Computed values

Q: What does r²SCAN shifted to the HSE06 gap + spin-orbit coupling give for Rb3Al2Bi3 (#63)?
A: The calculated energy difference ΔE (absorption onset minus band gap) is 0.11 eV, the direct absorption onset at α = 10 μm⁻¹ is 1.61 eV, the absorption coefficient at 589 nm from direct transitions is 32 per μm and the ideal solar cell efficiency for a 0.5 μm thick absorber with direct absorption only is 21.7 %.

Q: What does r²SCAN+U give for FeScF5 (#14)?
A: The K0 is 37 GPa.

Q: What does r²SCAN+rVV10 give for the (011) surface of PbC2O4·2H2O (#62) (H (out of OH) termination above O (out of OH) and H)?
A: The tensile surface stress τ averaged over in-plane directions is 0.4 N/m.

Task: estimate the MACE-MPA-0+D3(BJ) (machine-learned potential) result for an isolated sheet of orthorhombic silicon diphosphide (#62) (1-layer-thick film).
Answer: cleavage energy Ecl 0.58 J m⁻²